DFT results

At the r2SCAN with HSE06 band edges level, C on O's site in LiCuO (I4/mmm) (in the growth that favours it most) shows an E_f(q = +2, EF = E_VBM) of 8.53 eV, an E_f(q = +1, EF = E_VBM) of 7.85 eV, an E_f(q = 0, EF = E_VBM) of 7.55 eV, an E_f(q = -1, EF = E_VBM) of 8.83 eV and an E_f(q = -2, EF = E_VBM) of 11.33 eV.

According to r2SCAN with HSE06 band edges, a F substitutional on O (FO) in silver metagermanate (P2₁2₁2₁, No. 19) (Wyckoff position 4a (0.15, 0.92, 0.96)) has a (+/0) charge transition level above the VBM of 1.23 eV and a donor ionization energy (+/0) of 0.08 eV.

At the DFT-r2SCAN level, SrAgSbS₃ (P2₁/m, No. 11) shows a 4d orbital population per Ag atom (occupied states) of 9.8, an occupied Ag 4d band center relative to the valence band maximum of -3.66 eV, a 5s orbital population per Sb atom (occupied states) of 1.9, an occupied Sb 5s band center relative to the valence band maximum of -8.33 eV, a 5p orbital population per Sb atom (occupied states) of 2.3 and a 3p orbital population per S atom (occupied states) of 4.9.

According to r2SCAN+rVV10, C7H12O4 (P-1) has an energy above the convex hull of 111 meV atom⁻¹, a cohesive energy of 4.56 eV/atom and a ρ_calc of 1.46 g cm⁻³.